Q: What does HSE06 give for Ti₄HfN₅ (#139) (+1.5% uniaxial strain along [110])?
A: The volume is 9.9 Å³/atom.

Q: What does RPA+ on r2SCAN's orbitals give for calcium interstitial migration in ordered crystalline ZnGaInO₄ (+2 charge state) (remark: this method missed its lab check)?
A: The migration barrier (along [0 1 0]) is 1.45 eV.

Q: What does HSE06 give for a random alloy of Cu3AsS2Se2 (I-42m)?
A: The calculated least direct gap is 0.35 eV.

Q: What does r2SCAN give for Au₂PtMg (#123)?
A: The unscreened plasma energy of free electrons is 5.33 eV, the least unscreened plasma energy over polarisations is 4.28 eV, the plasmonic quality −ε1/ε2 at 633 nm is 0.38, the sunlight absorbed by an opaque piece is 36 %, the daylight through a 10 nm film is 22 % and the mean interband ε2 from 800 to 2500 nm is 36.

Q: What does LDA give for ZnS₂ (#205)?
A: The formation energy is -0.47 eV/atom.

Task: estimate the r2SCAN result for FeRhS4 (P21/c).
Answer: states at the Fermi level per eV per atom of its element (Fe 3d) 0.82, states at the Fermi level per eV per atom of its element (Rh 4d) 0.66 and states at the Fermi level per eV per atom of its element (S 3p) 0.25

Q: What does AM05 give for MnPdPt2O6 (Cmmm) (remark: not the ground state; doubtful: it includes the strain energy of another functional's geometry)?
A: The energy of mixing from MnPt3O6 and MnPd3O6 in the Cmmm structure is -23.16 meV/atom.

Q: What does MACE-MPA-0 (machine-learned potential) give for CuAgSr₂ (#160) (remark: without LO-TO splitting)?
A: The highest zone-center phonon is 151 cm-1.

Task: estimate the HSE06 result for In₅Ag (#140) (at 2 GPa).
Answer: volume 24.2 Å³/atom

Task: estimate the HSE06 result for BiPd₄La (#216).
Answer: calculated band gap 0.00 eV

Q: What does r2SCAN give for MgCu₂SiTe₄(001) (#121)?
A: The surface energy is 0.32 J/m2.

Task: estimate the r2SCAN result for C₁₆H₁₄O₂ (#18).
Answer: r2SCAN gap without the coupling 3.17 eV

Q: What does r2SCAN+U give for orthorhombic MnGdO₃ (at 600 K)?
A: The median free path (heat carriers) is 15 nm, the median speed (heat carriers) is 2.7 km/s and the median lifetime (heat carriers) is 4.5 ps.

Experimentally, GaSb (F-43m) has a bulk modulus of 57 GPa (zincblende).
Task: estimate the AFQMC result for zinc-blende GaSb (#216).
Answer: bulk modulus 71 GPa

Task: estimate the Boltzmann transport with scattering in proportion to the density of states (r2SCAN's bands fitted to HSE06's, with spin-orbit coupling) result for HfTeSe (#10) (temperature: 300, bands: hse06).
Answer: Seebeck coefficient without doping at 300 K, with scattering in proportion to the density of states 71 μV/K

Task: estimate the r2SCAN+rVV10 result for zirconium disilicide (010) (Cmcm) deposited on aluminum nitride (112̄0) (P6₃mc).
Answer: shortest distance across 2.18 Å

Task: estimate the r2SCAN result for Ti₂Zn₂CaO₇ (#44) (at 600 K).
Answer: frequency below which heat is carried (50%) 74 cm-1 and frequency below which heat is carried (90%) 345 cm-1

Task: estimate the r2SCAN+rVV10 with HSE06 band edges result for AlGaN₂ (010) (Pmc2₁) [wurtzite (10-10)] with an aluminum nitride (101̄0) (P6₃mc) overlayer.
Answer: valence offset (film less substrate) -0.450 eV and conduction offset (film less substrate) 0.805 eV

Q: What does r2SCAN with HSE06 band edges give for a fluorine dopant on an oxygen site (F_O) in ZnCd₃O₄ (#31) (site 2a at 0 0.83 0.14) (remark: Its formation energy is below zero at every Fermi level, so either the crystal takes up this defect in bulk, or a competing phase that would limit it isn't listed)?
A: The transition level above valence band (+1/0) is 1.29 eV and the transition level below conduction band (+1/0) is 0.01 eV.

Q: What does r2SCAN give for Re₂Mo₂H₃ (#55)?
A: The density is 14.33 g/cm³, the energy above competing phases is 45 meV/atom, the cohesive energy is 4.73 eV/atom and the states at Fermi level is 0.31 per eV per atom.

Task: estimate the HISS result for C9H5N (P-1) (at 4 GPa).
Answer: calculated smallest direct gap 4.078 eV

Q: What does r2SCAN+rVV10 with HSE06 band edges give for a neodymium dopant on a vanadium site (Nd_V) in VO₅P (#85) (remark: 4f levels left out)?
A: The transition level above valence band (-1/-2) is 1.72 eV and the transition level below conduction band (-1/-2) is 1.38 eV.

Q: What does r2SCAN give for LaRhBi (P-62m)?
A: The field gradient Vzz (La) is -2.33 ×10²¹ V/m², the field gradient's asymmetry (La) is 0.46, the quadrupole coupling size (La) is 11.6 MHz, the highest NQR line (La) is 2.43 MHz, the field gradient Vzz (Bi) is 26.2 ×10²¹ V/m² and the field gradient's asymmetry (Bi) is 0.34.

Q: What does HSE06 give for a lithium dopant on a gallium site neighboring the lithium interstitial (Li_Ga–Liᵢ) in monoclinic Ga₂O₃ (remark: shallow levels aren't counted)?
A: The lowest stable charge is -1 e.

Q: What does r2SCAN give for Cr₄Mo₃V (#47)?
A: The Curie temperature is 899 K and the mean field temperature is 1300 K.

Task: estimate the r2SCAN result for the iron interstitial (Feᵢ) in Al₃Hf₃C₅ (#194).
Answer: binding energy of one added Fe atom -4.31 eV, volume that one added Fe atom takes up 7.2 Å³ and change of the cell's net moment with one Fe atom added 1.45 μB

Task: estimate the r2SCAN result for Na₂Zn₃Se₄O₁₂ (#15).
Answer: mean Bader charge (Na) 0.90 e, mean Bader charge (Zn) 1.38 e, mean Bader charge (Se) 2.05 e and mean Bader charge (O) -1.18 e

Task: estimate the HSE06 result for Ge₃Si(010) (#11) (11.8 Å film, hydrogen-capped).
Answer: surface ionization energy 4.69 eV

Q: What does r2SCAN give for RuNi₂Y₃ (#123)?
A: The mean Bader basin volume (Y) is 15.2 Å³, the mean Bader basin volume (Ni) is 22.3 Å³ and the mean Bader basin volume (Ru) is 25.3 Å³.

Q: What does LDA give for Al₂Au₅Ca₂ (#123)?
A: The lowest optical phonon at the zone centre (negative if imaginary) is 38.11 cm⁻¹.

Task: estimate the r2SCAN with HSE06 band edges result for a beryllium dopant on a boron site (Be_B) in K₃B₆O₁₀Br (#160) (site 9b at 0.25 0.75 0.34) (remark: further charges may be stable).
Answer: unpaired electrons (charge 0) 1 and unpaired electrons (charge -1) 0.00

In the lab, NdOF (phase not stated) shows a refractive index of 1.82 (at 589 nm).
Task: estimate the r2SCAN shifted to the HSE06 gap result for NdOF (#62).
Answer: refractive index at 589 nm (along a) 1.89, refractive index at 589 nm (along b) 1.88 and refractive index at 589 nm (along c) 1.89